{"compound": "diamond-cubic Ge", "space_group": "Fd-3m", "system": "gap: own, wavelength: 193, period: 100, width: 30, height: 150", "method": "r2SCAN with the gap of VASP's r2SCAN+rVV10, with independent particles", "index of refraction of the film at 193 nm": 0.92, "film extinction coefficient at 193 nm": 2.68}
{"compound": "Al5CoMn", "space_group": "No. 63", "system": "gap: HSE06, wavelength: 193, period: 100, width: 30, height: 150", "method": "r2SCAN, with independent particles", "index of refraction of the film at 193 nm": 1.17, "film extinction coefficient at 193 nm": 2.65}